With SevenNet-l3i5 (machine-learned potential), we obtain for SrPt2Hg3 (P6/mmm) a unit cell volume (6 atoms) of 138.9 Å³.